First-principles data

Within DFT-r2SCAN, AgZnGa [No. 107] is found to have a PDOS(EF) of silver 4d orbitals per eV per atom of Ag of 0.046, a PDOS(EF) of zinc 3d orbitals per eV per atom of Zn of 0.006, a PDOS(EF) of gallium 4s orbitals per eV per atom of Ga of 0.075 and a PDOS(EF) of gallium 4p orbitals per eV per atom of Ga of 0.34. Within r2SCAN+rVV10, ordered Rb1.5Na0.5ThS3 [No. 12] (600 K) is found to have a grain-interior phonon thermal conductivity parallel to a at 100 nm grain size of 0.78 W/mK, a b-axis lattice thermal conductivity of a single 100 nm grain of 0.70 W/mK and a grain-interior phonon thermal conductivity parallel to c at 100 nm grain size of 0.71 W/mK. Cd2(C4O4)(OH)2 [No. 61] was studied in r2SCAN+rVV10, where its hole eff. mass (a direction) equals 6.1 m₀, its effective mass of holes in the c direction equals 7.2 m₀ and its b-axis hole effective mass equals 16 m₀. Within DFT-r2SCAN, CuAgZn3 [No. 62] is found to have an unscreened Drude plasma frequency ħω_p of 8.36 eV, a minimum principal-axis bare plasma energy ħω_p,min of 8.02 eV, an energy of the lowest-lying plasmon of 11.43 eV, a −ε1/ε2 at 633 nm of 0.90, an αs (opaque sample) of 22 % and a visible light transmittance of a 10 nm film of 20 %. an indium nitride (10-10)/silver selenate (001) stack was studied in r2SCAN+rVV10 with HSE06 band edges, where its valence band offset (InN relative to Ag2SeO4) equals -0.39 eV and its conduction band offset (InN relative to Ag2SeO4) equals -1.74 eV. Within r2SCAN+SOC, hole transport in tetragonal cuprous sulfide (remark: The undoped crystal's own electrons and holes change the coefficient by 10 μV/K or more up to 10¹⁹ per cm³ at 900 K, and the second set's often at heavier doping and lower temperature too. Those values, of which some even have their sign reversed, hang on the gap, and on giving electrons and holes the same relaxation time. r2SCAN usually makes a gap too narrow) is found to have a Seebeck coefficient S at T = 300 K and doping concentration 1e+18 cm⁻³ of 683 μV/K, a Seebeck coefficient S at T = 300 K and doping concentration 1e+19 cm⁻³ of 485 μV/K, a Seebeck coefficient S at T = 300 K and doping concentration 1e+20 cm⁻³ of 295 μV/K and a Seebeck coefficient S at T = 300 K and doping concentration 1e+21 cm⁻³ of 138 μV/K. LaRh2Zn3 [No. 191] was studied in HISS (remark: without LO-TO splitting), where its maximum zone-center phonon frequency (no LO-TO splitting) equals 238 cm-1. Within DFT-HSE06, RuRhNiAg [No. 35] is found to have an electronic DOS in a window of about ±0.2 eV centered on the Fermi energy of 0.737 states/eV per atom and a ⟨vF⟩ of 4.983 10⁵ m/s. copper chromium thiophosphate [No. 14] was studied in r2SCAN+rVV10, where its density equals 3.12 g/cm³, its decomposition energy (negative if stable) equals -5 meV per atom and its cohesion energy equals 3.85 eV/atom. Within DFT-r2SCAN, PdGaRhO6 [P42nm] is found to have a Pugh's ductility index (B/G) of 2.48, a longitudinal wave speed cL of 7.27 km/s, a shear wave velocity of 3.73 km/s, a Debye-averaged speed of sound of 4.17 km/s, a Debye temperature of 570 K and a minimal lattice thermal conductivity (k_min) of 1.7 W/mK. Within PBEsol+DMFT, Fe2Pd9Bi [No. 139] (I4/mmm atomic arrangement with 67% mixed pairs) (remark: not the ground state) is found to have a largest persistent d-electron local moment in the paramagnet of 3.053 μ_B and a largest instantaneous d-shell magnetic moment of 3.147 μ_B. Within PET-OMAD-S (machine-learned potential), LaGaSi [No. 109] is found to have a volume per atom of 21.7 Å^3/atom.